Compound & Space group & Method & Result \\
\hline
KMgVBr6 & C2/c & r²SCAN+U+rVV10 & net moment 0.22 μB/atom \\
NpAsTe & P4/nmm & LDA & volume 23.2 Å³/atom \\